DFT results

We ran r²SCAN on Ta2NbIn intermetallic [P4/mmm, tetragonal] and found that its shortest Ta–Nb bond length is 2.83 Å and its shortest Ta–In bond length is 2.98 Å.
We ran PBEsol on praseodymium nickel silicide (PrNiSi) [P4/nmm, tetragonal] and found that its electronic density of states near the Fermi level (within about 0.2 eV) is 2.378 states/eV per atom, its spin polarization ratio near the Fermi energy is 72.23 % and its maximum local spin moment is 1.965 μB.